Computed values

We ran DFT-PBE on tetragonal HgF$_2$ (mercury(II) fluoride) (P4$_2$/mnm) and found that its unit cell volume is 110.7 Å³ and its number of atoms in the cell is 6. When orthorhombic NiCo$_4$WNb$_2$ (Pmmm) is calculated with PET-OMat-S (machine-learned potential), the unit-cell volume (8 atoms) is 103.8 Å³. When monoclinic AcCeNa$_2$S$_4$ (P2/m) is calculated with r2SCAN+rVV10, the unit cell volume (Z = 1) is 205.8 Å³. We ran SevenNet-l3i5 (machine-learned potential) on Na4BaAs2 (R-3m) and found that its unit cell volume (hexagonal axes) is 581.9 Å³ and its number of atoms in the cell is 21. When monoclinic N$_3$S$_3$Cl$_3$ (P2$_1$/m) is calculated with HSE06+D3, the conventional cell volume (18 atoms) is 367.9 Å³. We ran DFT-r2SCAN on Sc4SiTe3 (I4/mmm) and found that its unit-cell volume is 390.6 Å³, its number of atoms in the cell is 16 and its volume per atom is 24.41 Å³. When tetragonal Pt$_2$Co (I4$_1$/amd) is calculated with DFT-r2SCAN, the cell volume is 340.3 Å³ and the number of formula units Z is 8. When tetragonal AlAgSr$_2$ (P4/mmm) is calculated with DFT-r2SCAN, the cell volume (4 atoms) is 121.3 Å³. We ran DFT-HSE06 on trigonal SnCaTeO$_6$ (P312) and found that its unit cell volume (9 atoms) is 121.2 Å³. We ran DFT-PBEsol on orthorhombic MgSnO$_3$ (magnesium metastannate) (Cmcm) and found that its volume of the unit cell (20 atoms) is 217.2 Å³ and its volume per atom is 10.86 Å³. When trigonal W$_3$S$_2$Te$_4$ (P3m1) is calculated with rev-vdW-DF2, the cell volume V (Z = 1) is 210.4 Å³. We ran MACE-MPA-0 (machine-learned potential) on trigonal Ir$_2$CoTi$_3$Si$_3$ (P3m1) and found that its unit cell volume (9 atoms) is 145.7 Å³. When tetragonal Pd$_6$FeCr (P4/mmm) is calculated with DFT-r2SCAN, the unit cell volume is 116.8 Å³ and the number of formula units Z is 1. We ran DFT-PBEsol on tetragonal Al$_2$CuRh (P4/mmm) and found that its unit cell volume (4 atoms) is 52.61 Å³. When tetragonal PtSrGeSi$_2$ (I4mm) is calculated with DFT-r2SCAN, the cell volume V (Z = 2) is 192.4 Å³. When tetragonal YB$_4$ (yttrium tetraboride) (P4/mbm) is calculated with r2SCAN0, the unit cell volume (Z = 4) is 201.0 Å³.